Computed values

formula  symmetry  method  remark  result
Pb2AlNbO6  Fm-3m  HSE06  -  unit-cell volume 479.5 Å³; number of atoms in the cell 40; volume per atom 11.99 Å³
TiVSi2  Pmm2  PBE  -  cell volume (Z = 1) 56.35 Å³
TlBiS2  P21/c  HSE06  -  unit-cell volume (16 atoms) 481.6 Å³
α-zirconium nitride chloride  -  PBE+D3(BJ)  -  unit cell volume 117.3 Å³; number of atoms in the cell 6
RuMnPtNi  Pmmm  PBEsol  -  unit cell volume (Z = 1) 50.61 Å³
HfNb2CrC4  C2/m  MACE-MPA-0 (machine-learned potential)  -  unit cell volume (16 atoms) 176.5 Å³; volume per atom 11.03 Å³
BaPdZnIn  R3m  r²SCAN-L  -  cell volume V (hexagonal axes, Z = 3) 325.2 Å³
ZnIrBr6  R-3  r²SCAN  -  unit-cell volume (hexagonal axes, Z = 3) 606.0 Å³
InGa2Sb2As  Imm2  PBEsol  doubtful  cell volume V 340.8 Å³; number of atoms in the cell 12
B2NSb  P-6m2  LDA  -  unit cell volume 58.75 Å³; number of atoms in the cell 4
MoSSe  P63mc  LDA  -  volume of the unit cell (Z = 2) 108.3 Å³; volume per atom 18.05 Å³
V5Co4Ge4  I-42m  r²SCAN  -  cell volume (26 atoms) 347.6 Å³; volume per atom 13.37 Å³
GaAl5PAs5  P3m1  PET-OMAD-S (machine-learned potential)  -  unit-cell volume 269.4 Å³; number of formula units Z 1; volume per atom 22.45 Å³
RhThI  P4/nmm  r²SCAN+rVV10  -  volume of the conventional unit cell (Z = 2) 172.5 Å³; volume per atom 28.75 Å³
Sr2Pd2Ag  C2/c  HSE06  -  unit cell volume 498.9 Å³; number of atoms in the cell 20
CaMg2NAs  P4/mmm  PBEsol  -  cell volume V (Z = 1) 84.48 Å³
Cd6Sb3As  R-3m  r²SCAN  -  unit cell volume (hexagonal axes) 887.3 Å³; number of formula units Z 3; volume per atom 29.58 Å³
zincblende gallium nitride  -  PBE  -  volume of the conventional unit cell 95.02 Å³; number of atoms in the cell 8
Tl2Ti4O9  C2/m  r²SCAN  -  conventional cell volume 840.0 Å³; number of atoms in the cell 60; volume per atom 14.00 Å³
nickel monophosphide (NiP)  Cmc21  PBE  -  volume of the conventional unit cell (Z = 12) 300.7 Å³
Ga4PAs2Sb  I-4  r²SCAN  -  volume of the conventional unit cell (16 atoms) 375.7 Å³
Y2Sc4Si6O21  C2/m  r²SCAN  -  cell volume 790.7 Å³; number of atoms in the cell 66
cubic perovskite RbZnF3  Pm-3m  PBE+D3  -  conventional cell volume (5 atoms) 73.73 Å³
Hf2ZnC  P63/mmc  r²SCAN  -  unit cell volume 130.3 Å³; number of atoms in the cell 8; volume per atom 16.29 Å³
γ-gallium selenide  R3m  PET-OMat-S+D3(BJ) (machine-learned potential)  -  volume of the conventional unit cell (hexagonal axes, 12 atoms) 293.7 Å³
Y2Fe3Co  R-3m  r²SCAN  -  volume of the conventional unit cell (hexagonal axes) 295.7 Å³; number of formula units Z 3; volume per atom 16.43 Å³
Ti2GeSi2  Immm  LDA  -  conventional cell volume (10 atoms) 148.4 Å³
BaCaTi2O6  P4/mmm  PET-OMat-S (machine-learned potential)  -  conventional cell volume (10 atoms) 124.3 Å³
W3MoSeS5Te2  Pm  PBE+D3(BJ)  -  volume of the conventional unit cell 235.0 Å³; number of formula units Z 1
NaSrAs  F-43m  LDA  -  cell volume 350.6 Å³; number of formula units Z 4
WSnS2Se2  P-3m1  r²SCAN+rVV10  -  cell volume (Z = 1) 131.4 Å³
ZrSnPtS6  P3m1  rVV10  -  conventional cell volume 197.1 Å³; number of formula units Z 1; volume per atom 21.90 Å³